compound & space group & theory & total magnetic moment per formula unit [μB] \\
\hline
NbIn2Zn2N5 & R-3m & DFT (r2SCAN) & 0.00 \\